1. La$_2$AgP$_2$O (C2/m), N substitutional on O: r2SCAN with HSE06 band edges acceptor level (-1/0) above E$_v$ 0.01 eV, acceptor level (-1/0) below E$_c$ 0.56 eV
2. La$_2$ZnPdO$_6$ (P2$_1$/c), La antisite on the Zn site: DD-RSH-CAM (remark: further charges may be stable) donor level (0/+1) above E$_v$ 2.79 eV, donor level (0/+1) below E$_c$ 0.87 eV
3. C$_4$H$_4$BrN$_2$NaO$_3$ (C2/c), N monovacancy, on the 8f position with (x, y, z) = (0.25, 0.49, 0.99): HSE06 hybrid DFT donor level (0/+1) above E$_v$ 1.55 eV, donor level (0/+1) below E$_c$ 2.92 eV, acceptor level (-1/0) above E$_v$ 3.46 eV, acceptor level (-1/0) below E$_c$ 1.01 eV
4. BS$_2$ (P2$_1$/c), H interstitial: r2SCAN+rVV10 with HSE06 band edges donor level (0/+1) above E$_v$ 1.26 eV, donor level (0/+1) below E$_c$ 2.01 eV, acceptor level (-1/0) above E$_v$ 1.31 eV, acceptor level (-1/0) below E$_c$ 1.96 eV
5. CuIn3P2Te2 (P-4m2), F on Te's site: r2SCAN+rVV10 with HSE06 band edges transition level (-1/+1) above E$_v$ 0.65 eV, transition level (-1/+1) below E$_c$ 0.16 eV
6. KBePO$_4$ (Pna2$_1$), Cl substitutional on O, 4a site at (0.25, 0.04, 0.23): HSE06 hybrid DFT transition level (-1/+1) above E$_v$ 4.58 eV, transition level (-1/+1) below E$_c$ 2.63 eV
7. spinel ZnSc$_2$O$_4$, Cl substitutional on O: HSE06 hybrid DFT donor level (0/+1) above E$_v$ 4.85 eV, donor level (0/+1) below E$_c$ 0.03 eV
8. Zr$_3$Sn$_2$Se$_8$ (C2/m), In substitutional on Sn: r2SCAN+rVV10 with HSE06 band edges (remark: further charges may be stable) transition level (-1/+1) above E$_v$ 0.43 eV, transition level (-1/+1) below E$_c$ 0.47 eV